Calculated properties

r2SCAN+U predicts that Cs2MnV2O6Br2 in Cmm2 has an effective mass of holes in the c direction of 7.9 m₀ and a hole eff. mass (a direction) of 8.4 m₀. r²SCAN predicts that CmCO in C2/m, No. 12 has a hole effective mass along a direction 12° from [10−1] of 2.0 m₀, a mh* along b of 4.7 m₀ and a hole effective mass along a direction 10° from [101] of 16 m₀. r2SCAN+rVV10 predicts that YScSe3 in Imm2 has a hole eff. mass (a direction) of 0.25 m₀, a mh* along b of 0.65 m₀ and an effective mass of holes in the c direction of 0.83 m₀. r²SCAN gives ZnMnAl4Se8 in C2, No. 5 a mh* along b of 3.9 m₀, a hole effective mass along a direction 10° from [10−1] of 4.1 m₀ and a hole effective mass along a direction 10° from [101] of 7.9 m₀. r2SCAN+rVV10 gives RbPr2CuS4 in Cmcm a hole eff. mass (a direction) of 0.84 m₀, an effective mass of holes in the c direction of 2.5 m₀ and a mh* along b of 7.2 m₀. r²SCAN predicts that Sr2YAlS5 in Cmc21 has a mh* along b of 0.49 m₀, a hole eff. mass (a direction) of 2.5 m₀ and an effective mass of holes in the c direction of 3.3 m₀. r²SCAN predicts that TlScMo2O8 in P-3m1 has an in-plane (ab) hole effective mass of 5.7 m₀ and an effective mass of holes in the c direction of 0.80 m₀. r2SCAN+rVV10 predicts that Bi2O2BrCl in P4mm, No. 99 has an in-plane (ab) hole effective mass of 1.3 m₀ and an effective mass of holes in the c direction of 12 m₀. r²SCAN predicts that SrZrO2S in P4mm, No. 99 has an in-plane (ab) hole effective mass of 0.99 m₀ and an effective mass of holes in the c direction of 3.4 m₀. r²SCAN gives ordered In0.5Ga0.5F2 in C2/c, No. 15 a mh* along b of 0.75 m₀, an effective mass of holes at 24° to the ab-plane normal of 1.4 m₀ and a hole effective mass along [10−1] of 3.2 m₀. r2SCAN+rVV10 predicts that Sr8Sb5I in I-4, No. 82 has an in-plane (ab) hole effective mass of 0.57 m₀ and an effective mass of holes in the c direction of 0.82 m₀. r2SCAN+U predicts that ZnMnSi2O6 in C2/c, No. 15 has a hole band mass in a direction inclined at 3° to [001] of 7.2 m₀. r2SCAN+rVV10 predicts that C14H14N4S2 in P21/c, No. 14 has a hole band mass in a direction inclined at 20° to [001] of 15 m₀, a mh* along b of 28 m₀ and a valence-band hole effective mass at an angle of 20° to the reciprocal axis a* of 31 m₀. r2SCAN+rVV10 predicts that ordered Sr0.5Ca2.5P2 in C2/m, No. 12 has a hole band mass in a direction inclined at 2° to [001] of 0.36 m₀, a mh* along b of 0.98 m₀ and a valence-band hole effective mass at an angle of 2° to the reciprocal axis a* of 7.7 m₀. r2SCAN+rVV10 predicts that C16H28CuN4O14 in P-1, No. 2 has an effective hole mass along a direction 3 degrees from the crystallographic b axis of 3.1 m₀. r2SCAN+rVV10 predicts that TlThTe2Br in P21/m, No. 11 has a mh* along b of 0.58 m₀, a m* of holes at 3° from the a-axis of 0.72 m₀ and an effective mass of holes at 3° to the ab-plane normal of 25 m₀. r²SCAN predicts that Cd3O2F2 in P21/c, No. 14 has a hole effective mass along a direction 6° from [10−1] of 3.2 m₀, a mh* along b of 4.0 m₀ and a hole effective mass along a direction 5° from [101] of 4.4 m₀. r2SCAN+U predicts that WO(PO4) in P212121, No. 19 has a mh* along b of 1.3 m₀, a hole eff. mass (a direction) of 1.6 m₀ and an effective mass of holes in the c direction of 2.5 m₀. r2SCAN+rVV10 gives AgSCl in Cm, No. 8 an effective mass of holes at 21° to the ab-plane normal of 1.2 m₀, a mh* along b of 1.9 m₀ and a hole effective mass along a direction 4° from [10−1] of 3.7 m₀. r²SCAN gives LiB13C2 in Imma, No. 74 a mh* along b of 0.82 m₀, an effective mass of holes in the c direction of 1.1 m₀ and a hole eff. mass (a direction) of 1.4 m₀. r²SCAN predicts that Na2BiCuF8 in P-1, No. 2 has a hole eff. mass (a direction) of 1.2 m₀ and an effective hole mass at 2 degrees from the direction perpendicular to the a–c plane of 5.3 m₀. r²SCAN predicts that TlPuGeO5 in P-1, No. 2 has an effective hole mass along a direction 2 degrees from the crystallographic b axis of 4.4 m₀ and an effective mass of holes at 18° to the ab-plane normal of 18 m₀. r2SCAN+U+rVV10 gives MnFeCl4 in C2/m a m* of holes at 2° from the a-axis of 2.7 m₀ and a mh* along b of 9.9 m₀. r2SCAN+rVV10 predicts that Rb3ErY2Se6 in C2/m, No. 12 has a hole eff. mass (a direction) of 0.53 m₀, a mh* along b of 0.53 m₀ and a hole effective mass perpendicular to the ab plane of 3.5 m₀.